First-principles data

r²SCAN+rVV10 predicts that a (100)-oriented SiTeS surface (P21/c) (top layer Te, then S) has a cleavage energy E_cl of 14.4 meV/Å² and a tensile surface stress τ averaged over in-plane directions of -0.1 N/m.